When SnRbIO6 (space group No. 182) is calculated with r2SCAN+rVV10, the unit cell volume is 301.7 Å³, the number of atoms in the cell is 18 and the volume per atom is 16.76 Å³.
We ran r2SCAN on AlGa3Ca3 (space group No. 44) and found that its unit cell volume (14 atoms) is 344.1 Å³.